First-principles data

We ran r2SCAN on ScZr₂Ru₂ [Cmcm] and found that its interband part of Im ε(ω) at a photon energy of 3 eV is 18 and its interband part of Im ε(ω) at a photon energy of 5 eV is 12. When Zr2NiZn6 [P-3m1] is calculated with r2SCAN, the interband part of Im ε(ω) at a photon energy of 0.5 eV is 97, the interband part of Im ε(ω) at a photon energy of 0.75 eV is 70, the interband part of Im ε(ω) at a photon energy of 1 eV is 49, the interband part of Im ε(ω) at a photon energy of 1.25 eV is 28, the interband part of Im ε(ω) at a photon energy of 1.5 eV is 22 and the interband part of Im ε(ω) at a photon energy of 2 eV is 18. When YMg₃Zn₄ [P4/mmm] is calculated with r2SCAN, the interband part of Im ε(ω) at a photon energy of 0.5 eV is 59, the interband part of Im ε(ω) at a photon energy of 0.75 eV is 45, the interband part of Im ε(ω) at a photon energy of 1 eV is 51, the interband part of Im ε(ω) at a photon energy of 1.25 eV is 44, the interband part of Im ε(ω) at a photon energy of 1.5 eV is 33 and the interband part of Im ε(ω) at a photon energy of 2 eV is 22. We ran r2SCAN on Ca3Y5 [P4/mmm] and found that its interband part of Im ε(ω) at a photon energy of 0.5 eV is 76, its interband part of Im ε(ω) at a photon energy of 0.75 eV is 39, its interband part of Im ε(ω) at a photon energy of 1 eV is 32, its interband part of Im ε(ω) at a photon energy of 1.25 eV is 26, its interband part of Im ε(ω) at a photon energy of 1.5 eV is 21 and its interband part of Im ε(ω) at a photon energy of 2 eV is 12. When La3Pd7P4 [C2/m] is calculated with r2SCAN, the interband part of Im ε(ω) at a photon energy of 3 eV is 13 and the interband part of Im ε(ω) at a photon energy of 5 eV is 8.2. When Ca₅Cu₂Ga [I4/mcm] is calculated with r2SCAN, the interband part of Im ε(ω) at a photon energy of 0.5 eV is 70, the interband part of Im ε(ω) at a photon energy of 0.75 eV is 43, the interband part of Im ε(ω) at a photon energy of 1 eV is 35, the interband part of Im ε(ω) at a photon energy of 1.25 eV is 28, the interband part of Im ε(ω) at a photon energy of 1.5 eV is 18 and the interband part of Im ε(ω) at a photon energy of 2 eV is 11. When Pd₄Pt₄Bi [I4/mmm] is calculated with r2SCAN, the interband part of Im ε(ω) at a photon energy of 0.5 eV is 115, the interband part of Im ε(ω) at a photon energy of 0.75 eV is 81, the interband part of Im ε(ω) at a photon energy of 1 eV is 57, the interband part of Im ε(ω) at a photon energy of 1.25 eV is 46, the interband part of Im ε(ω) at a photon energy of 1.5 eV is 38 and the interband part of Im ε(ω) at a photon energy of 2 eV is 24. When SrZn₂Si₂ [P4/nmm] is calculated with r2SCAN, the interband part of Im ε(ω) at a photon energy of 0.5 eV is 33, the interband part of Im ε(ω) at a photon energy of 0.75 eV is 24, the interband part of Im ε(ω) at a photon energy of 1 eV is 14, the interband part of Im ε(ω) at a photon energy of 1.25 eV is 7.7, the interband part of Im ε(ω) at a photon energy of 1.5 eV is 6.4 and the interband part of Im ε(ω) at a photon energy of 2 eV is 14.